## SrHfCu4Al2 in P-6m2
DFT-r2SCAN results
total magnetic moment: 0.45 μB per formula unit

## Ti4CoIr3 in I4/mmm
DFT-r2SCAN results
net moment m per formula unit: 0.00 μ_B

## NaBaCoF6 in P21/c
r2SCAN+U results
total spin moment: 0.00 μB per formula unit

## Sc2Cu2In in P4/mbm
DFT-r2SCAN results
magnetic moment: 0.00 μB/formula unit

## VCo4Si10 in I4/mmm
DFT-PBE results
remark: another spin order may be lower
net magnetic moment: 0.71 μB per formula unit

## Cd3MnS3Se in P4/mmm
DFT-HSE06 results
remark: not the ground state
magnetic moment: 5.00 μB per formula unit

## LiBeH2 in P4/mmm
DFT-r2SCAN results
total spin moment: 0.00 μB/formula unit

## La2FeAlSe6 in Fm-3m
r2SCAN+rVV10 results
remark: another spin order may be lower
total magnetic moment per formula unit: 4.17 μB

## neptunium bismuthide (NpBi) in Fm-3m
HSE12s results
magnetic moment: 3.88 μB per formula unit

## Zr2Ni6Cu in C2/m
DFT-r2SCAN results
net magnetic moment: 0.00 μB per formula unit

## YBi12O20 in I23
DFT-r2SCAN results
net moment per formula unit: 0.00 μB

## K5BiO5 in C2
DFT-r2SCAN results
magnetic moment: 0.00 μB/formula unit